We ran PBEsol+DMFT on BaRuIrAs$_2$ (space group I$\bar{4}$m2, #119) and found that its electronic heat capacity coefficient is 5.850 mJ/(mol K²).
When V2AlB2 (space group Cmmm) is calculated with PBEsol+DMFT, the electronic heat capacity coefficient is 18.645 mJ/(mol K²).
We ran PBEsol+DMFT on the (110) face of HfFe$_2$Ge (space group Fm$\bar{3}$m, #225) (slab thickness = 8.4 Å) and found that its electronic heat capacity coefficient is 20.988 mJ/(mol K²).
We ran PBEsol+DMFT on HfNb$_3$Ru$_2$ (space group P4/mmm, #123) and found that its electronic heat capacity coefficient is 17.052 mJ/(mol K²).
We ran PBEsol+DMFT on Hf$_2$Co$_6$B (space group Fm$\bar{3}$m, #225) ((001) in-plane biaxial strain of +1.5%) and found that its electronic heat capacity coefficient is 34.200 mJ/(mol K²).
When PdNiSn (space group P2$_1$/m, #11) is calculated with PBEsol+DMFT, the electronic heat capacity coefficient is 3.879 mJ/(mol K²).
We ran PBEsol+DMFT on the (10$\bar{1}$0) face of PdNi$_5$ (space group P$\bar{6}$2m, #189) (slab thickness = 3.8 Å) and found that its electronic heat capacity coefficient is 168.18 mJ/(mol K²).
When TiAlN$_2$ (space group I4$_1$/amd, #141) is calculated with PBEsol+DMFT, the electronic heat capacity coefficient is 3.612 mJ/(mol K²).
When Re$_2$CoSn$_3$ (space group Cmmm, #65) is calculated with PBEsol+DMFT, the electronic heat capacity coefficient is 14.850 mJ/(mol K²).
When WV$_2$MoSe$_8$ (space group Cm, #8) ((100) in-plane biaxial strain of -2.4%) is calculated with PBEsol+DMFT (remark: doubtful: differences from other cells or methods may come from unequal k-meshes, smearings or other settings), the electronic heat capacity coefficient is 13.07 mJ/(mol K²).
When TaNbWSi$_6$ (space group Fmm2, #42) is calculated with PBEsol+DMFT, the electronic heat capacity coefficient is 5.643 mJ/(mol K²).
We ran PBEsol+DMFT on TiCr$_2$SiC$_4$ (space group P3m1, #156) and found that its electronic heat capacity coefficient is 7.880 mJ/(mol K²).
We ran PBEsol+DMFT on RuCoNi2Si8 (space group R-3m) (at 6 GPa) and found that its electronic heat capacity coefficient is 6.92 mJ/(mol K²).
We ran PBEsol+DMFT on ZrTi$_2$O (space group Cmmm, #65) and found that its electronic heat capacity coefficient is 7.452 mJ/(mol K²).
When the (010) face of Ti$_2$NiAs (space group P2$_1$/m, #11) (slab thickness = 5.4 Å) is calculated with PBEsol+DMFT, the electronic heat capacity coefficient is 19.052 mJ/(mol K²).
We ran PBEsol+DMFT on CaLaRu$_2$Sn$_2$ (space group P4mm, #99) and found that its electronic heat capacity coefficient is 9.414 mJ/(mol K²).